Computed values

Q: What does DFT (r2SCAN) give for CoGaSn (#12) (remark: metallic, and in good metals electrons carry most of the heat)?
A: The bulk over shear modulus is 1.75, the longitudinal sound speed is 4.59 km/s, the transverse sound speed is 2.61 km/s, the mean sound speed is 2.90 km/s, the Debye temperature is 341 K and the minimum lattice thermal conductivity is 0.85 W/(m K).

Q: What does DFT (r2SCAN) give for CaMg2MnS4 (#139)?
A: The bulk over shear modulus is 1.53, the longitudinal sound speed is 6.85 km/s, the transverse sound speed is 4.05 km/s, the mean sound speed is 4.48 km/s, the Debye temperature is 500 K and the minimum lattice thermal conductivity is 1.2 W/(m K).

Q: What does DFT (r2SCAN) give for TiCo2Zn (#225) (remark: metallic, and in good metals electrons carry most of the heat)?
A: The bulk over shear modulus is 1.70, the longitudinal sound speed is 5.78 km/s, the transverse sound speed is 3.32 km/s, the mean sound speed is 3.69 km/s, the Debye temperature is 477 K and the minimum lattice thermal conductivity is 1.3 W/(m K).

Task: estimate the r²SCAN+rVV10 result for C10H8CdN6S2 (#64).
Answer: bulk over shear modulus 2.11, longitudinal sound speed 3.52 km/s, transverse sound speed 1.90 km/s, mean sound speed 2.12 km/s, Debye temperature 277 K and minimum lattice thermal conductivity 0.78 W/(m K)